Computed values

DFT-r2SCAN predicts that YPd8Pt4 in I4/mmm has a nearest neighbours (Pd–Pt) of 2.63 Å and a nearest neighbours (Y–Pd) of 3.12 Å. DFT-r2SCAN gives LiBa4W2N7 in P2/c a nearest neighbours (W–N) of 1.83 Å, a nearest neighbours (Li–N) of 1.96 Å and a nearest neighbours (Ba–N) of 2.70 Å. DFT-r2SCAN gives RuPdAs6 in No. 12 a nearest neighbours (Ru–As) of 2.43 Å, a nearest neighbours (As–As) of 2.48 Å and a nearest neighbours (Pd–As) of 2.49 Å. DFT-r2SCAN gives CaCu2GaSi in No. 44 a nearest neighbours (Cu–Si) of 2.32 Å, a nearest neighbours (Cu–Ga) of 2.45 Å and a nearest neighbours (Ca–Cu) of 3.07 Å. DFT-r2SCAN predicts that La2RuPt3As4 in No. 115 has a nearest neighbours (Pt–As) of 2.50 Å, a nearest neighbours (Ru–As) of 2.56 Å and a nearest neighbours (La–As) of 3.32 Å. DFT-r2SCAN gives MgNi2RhN in No. 123 a nearest neighbours (Ni–N) of 1.88 Å, a nearest neighbours (Rh–N) of 2.04 Å and a nearest neighbours (Mg–Rh) of 2.66 Å. r²SCAN+U predicts that Li3Al2VO6 in No. 12 has a nearest neighbours (Al–O) of 1.92 Å, a nearest neighbours (V–O) of 2.01 Å and a nearest neighbours (Li–O) of 2.05 Å. r²SCAN+rVV10 predicts that Ca3Te2Se in No. 164 has a nearest neighbours (Ca–Se) of 3.02 Å and a nearest neighbours (Ca–Te) of 3.14 Å. DFT-r2SCAN gives BaPd in No. 62 a nearest neighbours (Pd–Pd) of 2.86 Å and a nearest neighbours (Ba–Pd) of 3.31 Å. DFT-r2SCAN gives ScHfRhPd in No. 216 a nearest neighbours (Hf–Rh) of 2.83 Å and a nearest neighbours (Sc–Pd) of 2.83 Å. DFT-r2SCAN predicts that Y5TeS4 in No. 12 has a nearest neighbours (Y–S) of 2.71 Å and a nearest neighbours (Y–Te) of 3.01 Å. DFT-r2SCAN gives ScFePt2 in P4/mmm a nearest neighbours (Fe–Pt) of 2.76 Å and a nearest neighbours (Sc–Pt) of 2.76 Å.